Simulation summary

formula; symmetry; system; theory; remark; result
TbH2Br; R-3m, rhombohedral; hole transport; HSE06 hybrid DFT; -; "Seebeck coefficient at 600 K and a carrier concentration of 1e+18 cm⁻³ 481 μV/K; Seebeck coefficient at 600 K and a carrier concentration of 1e+19 cm⁻³ 283 μV/K; Seebeck coefficient at 600 K and a carrier concentration of 1e+20 cm⁻³ 95 μV/K"
Ca2Ba2Sb2S; I4/mmm, tetragonal; hole transport; r²SCAN with spin–orbit coupling; The undoped crystal's own electrons and holes change the coefficient by 10 μV/K or more up to 10¹⁸ per cm³ at 900 K, and the second set's often at heavier doping and lower temperature too. Those values hang on the gap, and on giving electrons and holes the same relaxation time. r2SCAN usually makes a gap too narrow. HSE06 gives these bands a gap of 0.88 eV; "Seebeck coefficient at 600 K and a carrier concentration of 1e+18 cm⁻³ 544 μV/K; Seebeck coefficient at 600 K and a carrier concentration of 1e+19 cm⁻³ 352 μV/K; Seebeck coefficient at 600 K and a carrier concentration of 1e+20 cm⁻³ 174 μV/K; Seebeck coefficient at 600 K and a carrier concentration of 1e+21 cm⁻³ 44 μV/K"
W3Te2Se4; P-6m2, hexagonal; hole transport; HSE06 with spin–orbit coupling; -; "Seebeck coefficient at 600 K and a carrier concentration of 1e+18 cm⁻³ 494 μV/K; Seebeck coefficient at 600 K and a carrier concentration of 1e+19 cm⁻³ 302 μV/K; Seebeck coefficient at 600 K and a carrier concentration of 1e+20 cm⁻³ 118 μV/K; Seebeck coefficient at 600 K and a carrier concentration of 1e+21 cm⁻³ 81 μV/K"
Zn3O9S2; P2_1/m, monoclinic; hole transport; r²SCAN with spin–orbit coupling; -; "Seebeck coefficient at 600 K and a carrier concentration of 1e+18 cm⁻³ 700 μV/K; Seebeck coefficient at 600 K and a carrier concentration of 1e+19 cm⁻³ 502 μV/K; Seebeck coefficient at 600 K and a carrier concentration of 1e+20 cm⁻³ 305 μV/K; Seebeck coefficient at 600 K and a carrier concentration of 1e+21 cm⁻³ 118 μV/K"
Sr2RuH6; Fm-3m; electrons; r²SCAN with spin–orbit coupling; -; "Seebeck coefficient at 600 K and a carrier concentration of 1e+18 cm⁻³ -644 μV/K; Seebeck coefficient at 600 K and a carrier concentration of 1e+19 cm⁻³ -447 μV/K; Seebeck coefficient at 600 K and a carrier concentration of 1e+20 cm⁻³ -254 μV/K; Seebeck coefficient at 600 K and a carrier concentration of 1e+21 cm⁻³ -95 μV/K"
TiBa2Se2S2; I4/mmm, tetragonal; hole transport; r²SCAN with spin–orbit coupling; The undoped crystal's own electrons and holes change the coefficient by 10 μV/K or more up to 10²⁰ per cm³ at 300 K, up to 10²⁰ at 600 K and up to 10²¹ at 900 K, and the second set's often at heavier doping and lower temperature too. Those values, of which some even have their sign reversed, hang on the overlap, and on giving electrons and holes the same relaxation time. r2SCAN can close a real gap. HSE06 gives these bands a gap of 0.36 eV; "Seebeck coefficient at 600 K and a carrier concentration of 1e+18 cm⁻³ -47 μV/K; Seebeck coefficient at 600 K and a carrier concentration of 1e+19 cm⁻³ -37 μV/K; Seebeck coefficient at 600 K and a carrier concentration of 1e+20 cm⁻³ 69 μV/K; Seebeck coefficient at 600 K and a carrier concentration of 1e+21 cm⁻³ 126 μV/K"
Te2O5; P2_1, monoclinic; hole transport; HSE06 with spin–orbit coupling; -; "Seebeck coefficient at 600 K and a carrier concentration of 1e+18 cm⁻³ 749 μV/K; Seebeck coefficient at 600 K and a carrier concentration of 1e+19 cm⁻³ 550 μV/K; Seebeck coefficient at 600 K and a carrier concentration of 1e+20 cm⁻³ 352 μV/K; Seebeck coefficient at 600 K and a carrier concentration of 1e+21 cm⁻³ 153 μV/K"
antipolar orthorhombic ZrO2; -; hole transport; r²SCAN with spin–orbit coupling; -; "Seebeck coefficient at 600 K and a carrier concentration of 1e+18 cm⁻³ 802 μV/K; Seebeck coefficient at 600 K and a carrier concentration of 1e+19 cm⁻³ 603 μV/K; Seebeck coefficient at 600 K and a carrier concentration of 1e+20 cm⁻³ 406 μV/K; Seebeck coefficient at 600 K and a carrier concentration of 1e+21 cm⁻³ 216 μV/K"
Bi4PbTe7; P-3m1, trigonal; CB electrons; HSE06 with spin–orbit coupling; -; "Seebeck coefficient at 600 K and a carrier concentration of 1e+19 cm⁻³ -77 μV/K; Seebeck coefficient at 600 K and a carrier concentration of 1e+20 cm⁻³ -80 μV/K"
AlKAs2O7; P-1, triclinic; CB electrons; r²SCAN with spin–orbit coupling; -; "Seebeck coefficient at 600 K and a carrier concentration of 1e+18 cm⁻³ -497 μV/K; Seebeck coefficient at 600 K and a carrier concentration of 1e+19 cm⁻³ -301 μV/K; Seebeck coefficient at 600 K and a carrier concentration of 1e+20 cm⁻³ -127 μV/K"
K2AgP; Cmcm; electrons; r²SCAN with spin–orbit coupling; -; "Seebeck coefficient at 600 K and a carrier concentration of 1e+18 cm⁻³ -498 μV/K; Seebeck coefficient at 600 K and a carrier concentration of 1e+19 cm⁻³ -303 μV/K; Seebeck coefficient at 600 K and a carrier concentration of 1e+20 cm⁻³ -132 μV/K; Seebeck coefficient at 600 K and a carrier concentration of 1e+21 cm⁻³ -58 μV/K"
SmSF; P4/nmm; holes; r²SCAN with spin–orbit coupling; -; "Seebeck coefficient at 600 K and a carrier concentration of 1e+18 cm⁻³ 626 μV/K; Seebeck coefficient at 600 K and a carrier concentration of 1e+19 cm⁻³ 430 μV/K; Seebeck coefficient at 600 K and a carrier concentration of 1e+20 cm⁻³ 245 μV/K; Seebeck coefficient at 600 K and a carrier concentration of 1e+21 cm⁻³ 117 μV/K"
LaAsTe; Pnma, orthorhombic; hole transport; HSE06 with spin–orbit coupling; -; "Seebeck coefficient at 600 K and a carrier concentration of 1e+18 cm⁻³ 177 μV/K; Seebeck coefficient at 600 K and a carrier concentration of 1e+19 cm⁻³ 368 μV/K; Seebeck coefficient at 600 K and a carrier concentration of 1e+20 cm⁻³ 191 μV/K; Seebeck coefficient at 600 K and a carrier concentration of 1e+21 cm⁻³ 47 μV/K"
CuK2As; Cmcm, orthorhombic; CB electrons; r²SCAN with spin–orbit coupling; -; "Seebeck coefficient at 600 K and a carrier concentration of 1e+18 cm⁻³ -503 μV/K; Seebeck coefficient at 600 K and a carrier concentration of 1e+19 cm⁻³ -308 μV/K; Seebeck coefficient at 600 K and a carrier concentration of 1e+20 cm⁻³ -139 μV/K; Seebeck coefficient at 600 K and a carrier concentration of 1e+21 cm⁻³ -64 μV/K"
In2TeS2; I4_1md, tetragonal; CB electrons; r²SCAN with spin–orbit coupling; -; "Seebeck coefficient at 600 K and a carrier concentration of 1e+18 cm⁻³ -410 μV/K; Seebeck coefficient at 600 K and a carrier concentration of 1e+19 cm⁻³ -219 μV/K; Seebeck coefficient at 600 K and a carrier concentration of 1e+20 cm⁻³ -78 μV/K"
AsS2; P-1, triclinic; hole transport; r²SCAN with spin–orbit coupling; -; "Seebeck coefficient at 600 K and a carrier concentration of 1e+18 cm⁻³ 719 μV/K; Seebeck coefficient at 600 K and a carrier concentration of 1e+19 cm⁻³ 521 μV/K; Seebeck coefficient at 600 K and a carrier concentration of 1e+20 cm⁻³ 324 μV/K; Seebeck coefficient at 600 K and a carrier concentration of 1e+21 cm⁻³ 137 μV/K"
alpha-P3N5; C2/c, monoclinic; CB electrons; HSE06 with spin–orbit coupling; -; "Seebeck coefficient at 600 K and a carrier concentration of 1e+18 cm⁻³ -686 μV/K; Seebeck coefficient at 600 K and a carrier concentration of 1e+19 cm⁻³ -488 μV/K; Seebeck coefficient at 600 K and a carrier concentration of 1e+20 cm⁻³ -291 μV/K"
NbNaN2; R-3m, rhombohedral; CB electrons; r²SCAN with spin–orbit coupling; The undoped crystal's own electrons and holes change the coefficient by 10 μV/K or more up to 10¹⁸ per cm³ at 900 K, and the second set's often at heavier doping and lower temperature too. Those values hang on the gap, and on giving electrons and holes the same relaxation time. r2SCAN usually makes a gap too narrow. HSE06 gives these bands a gap of 1.88 eV; "Seebeck coefficient at 600 K and a carrier concentration of 1e+18 cm⁻³ -656 μV/K; Seebeck coefficient at 600 K and a carrier concentration of 1e+19 cm⁻³ -458 μV/K; Seebeck coefficient at 600 K and a carrier concentration of 1e+20 cm⁻³ -266 μV/K; Seebeck coefficient at 600 K and a carrier concentration of 1e+21 cm⁻³ -119 μV/K"
DyTlTe2; R-3m, rhombohedral; CB electrons; HSE06 hybrid DFT; -; "Seebeck coefficient at 600 K and a carrier concentration of 1e+18 cm⁻³ -676 μV/K; Seebeck coefficient at 600 K and a carrier concentration of 1e+19 cm⁻³ -478 μV/K; Seebeck coefficient at 600 K and a carrier concentration of 1e+20 cm⁻³ -281 μV/K; Seebeck coefficient at 600 K and a carrier concentration of 1e+21 cm⁻³ -97 μV/K"
LaY2ScSe6; R3; electrons; r²SCAN with spin–orbit coupling; -; "Seebeck coefficient at 600 K and a carrier concentration of 1e+18 cm⁻³ -767 μV/K; Seebeck coefficient at 600 K and a carrier concentration of 1e+19 cm⁻³ -569 μV/K; Seebeck coefficient at 600 K and a carrier concentration of 1e+20 cm⁻³ -371 μV/K; Seebeck coefficient at 600 K and a carrier concentration of 1e+21 cm⁻³ -181 μV/K"
SrZr4As6O24; R-3, rhombohedral; CB electrons; HSE06 with spin–orbit coupling; -; "Seebeck coefficient at 600 K and a carrier concentration of 1e+18 cm⁻³ -740 μV/K; Seebeck coefficient at 600 K and a carrier concentration of 1e+19 cm⁻³ -541 μV/K; Seebeck coefficient at 600 K and a carrier concentration of 1e+20 cm⁻³ -343 μV/K; Seebeck coefficient at 600 K and a carrier concentration of 1e+21 cm⁻³ -148 μV/K"
K2CN2; C2/m; electrons; HSE06 with spin–orbit coupling; -; "Seebeck coefficient at 600 K and a carrier concentration of 1e+18 cm⁻³ -539 μV/K; Seebeck coefficient at 600 K and a carrier concentration of 1e+19 cm⁻³ -342 μV/K; Seebeck coefficient at 600 K and a carrier concentration of 1e+20 cm⁻³ -159 μV/K; Seebeck coefficient at 600 K and a carrier concentration of 1e+21 cm⁻³ -44 μV/K"
stillwellite-type LaGeBO5; P3_1, trigonal; hole transport; r²SCAN with spin–orbit coupling; -; "Seebeck coefficient at 600 K and a carrier concentration of 1e+18 cm⁻³ 748 μV/K; Seebeck coefficient at 600 K and a carrier concentration of 1e+19 cm⁻³ 550 μV/K; Seebeck coefficient at 600 K and a carrier concentration of 1e+20 cm⁻³ 351 μV/K; Seebeck coefficient at 600 K and a carrier concentration of 1e+21 cm⁻³ 142 μV/K"
ScBiSr2O6; P2_1/c, monoclinic; CB electrons; r²SCAN with spin–orbit coupling; -; "Seebeck coefficient at 600 K and a carrier concentration of 1e+18 cm⁻³ -620 μV/K; Seebeck coefficient at 600 K and a carrier concentration of 1e+19 cm⁻³ -423 μV/K; Seebeck coefficient at 600 K and a carrier concentration of 1e+20 cm⁻³ -235 μV/K; Seebeck coefficient at 600 K and a carrier concentration of 1e+21 cm⁻³ -89 μV/K"
Sr2Ti3O8; C2/m; holes; r²SCAN with spin–orbit coupling; -; "Seebeck coefficient at 600 K and a carrier concentration of 1e+18 cm⁻³ 783 μV/K; Seebeck coefficient at 600 K and a carrier concentration of 1e+19 cm⁻³ 585 μV/K; Seebeck coefficient at 600 K and a carrier concentration of 1e+20 cm⁻³ 387 μV/K; Seebeck coefficient at 600 K and a carrier concentration of 1e+21 cm⁻³ 198 μV/K"
ordered Mg0.25Cd0.75Se; P-43m, cubic; hole transport; HSE06 with spin–orbit coupling; -; "Seebeck coefficient at 600 K and a carrier concentration of 1e+18 cm⁻³ 631 μV/K; Seebeck coefficient at 600 K and a carrier concentration of 1e+19 cm⁻³ 434 μV/K; Seebeck coefficient at 600 K and a carrier concentration of 1e+20 cm⁻³ 244 μV/K; Seebeck coefficient at 600 K and a carrier concentration of 1e+21 cm⁻³ 101 μV/K"
CaAl2O7B2; R-3c, rhombohedral; CB electrons; HSE06 with spin–orbit coupling; -; "Seebeck coefficient at 600 K and a carrier concentration of 1e+18 cm⁻³ -503 μV/K; Seebeck coefficient at 600 K and a carrier concentration of 1e+19 cm⁻³ -307 μV/K; Seebeck coefficient at 600 K and a carrier concentration of 1e+20 cm⁻³ -128 μV/K"
orthorhombic In2Ba2O5; -; hole transport; r²SCAN with spin–orbit coupling; -; "Seebeck coefficient at 600 K and a carrier concentration of 1e+18 cm⁻³ 587 μV/K; Seebeck coefficient at 600 K and a carrier concentration of 1e+19 cm⁻³ 389 μV/K; Seebeck coefficient at 600 K and a carrier concentration of 1e+20 cm⁻³ 191 μV/K; Seebeck coefficient at 600 K and a carrier concentration of 1e+21 cm⁻³ 36 μV/K"
InScS2; R3m, rhombohedral; CB electrons; r²SCAN with spin–orbit coupling; The undoped crystal's own electrons and holes change the coefficient by 10 μV/K or more up to 10¹⁸ per cm³ at 600 K and up to 10¹⁹ at 900 K, and the second set's often at heavier doping and lower temperature too. Those values hang on the gap, and on giving electrons and holes the same relaxation time. r2SCAN usually makes a gap too narrow. HSE06 gives these bands a gap of 0.88 eV; "Seebeck coefficient at 600 K and a carrier concentration of 1e+18 cm⁻³ -449 μV/K; Seebeck coefficient at 600 K and a carrier concentration of 1e+19 cm⁻³ -426 μV/K; Seebeck coefficient at 600 K and a carrier concentration of 1e+20 cm⁻³ -239 μV/K; Seebeck coefficient at 600 K and a carrier concentration of 1e+21 cm⁻³ -102 μV/K"
NbAs2; C2/m; electrons; r²SCAN with spin–orbit coupling; The undoped crystal's own electrons and holes change the coefficient by 10 μV/K or more up to 10²⁰ per cm³ at 300 K, up to 10²⁰ at 600 K and up to 10²⁰ at 900 K, and the second set's often at heavier doping and lower temperature too. Those values, of which some even have their sign reversed, hang on the overlap, and on giving electrons and holes the same relaxation time. r2SCAN can close a real gap. HSE06 gives these bands no gap; "Seebeck coefficient at 600 K and a carrier concentration of 1e+18 cm⁻³ -11 μV/K; Seebeck coefficient at 600 K and a carrier concentration of 1e+19 cm⁻³ -13 μV/K; Seebeck coefficient at 600 K and a carrier concentration of 1e+20 cm⁻³ -33 μV/K; Seebeck coefficient at 600 K and a carrier concentration of 1e+21 cm⁻³ -53 μV/K"
Sn2CaSrO6; Pmn2_1, orthorhombic; hole transport; r²SCAN with spin–orbit coupling; -; "Seebeck coefficient at 600 K and a carrier concentration of 1e+18 cm⁻³ 784 μV/K; Seebeck coefficient at 600 K and a carrier concentration of 1e+19 cm⁻³ 586 μV/K; Seebeck coefficient at 600 K and a carrier concentration of 1e+20 cm⁻³ 388 μV/K; Seebeck coefficient at 600 K and a carrier concentration of 1e+21 cm⁻³ 196 μV/K"
SmSI-type HfNCl; -; hole transport; r²SCAN with spin–orbit coupling; -; "Seebeck coefficient at 600 K and a carrier concentration of 1e+18 cm⁻³ 603 μV/K; Seebeck coefficient at 600 K and a carrier concentration of 1e+19 cm⁻³ 406 μV/K; Seebeck coefficient at 600 K and a carrier concentration of 1e+20 cm⁻³ 216 μV/K; Seebeck coefficient at 600 K and a carrier concentration of 1e+21 cm⁻³ 81 μV/K"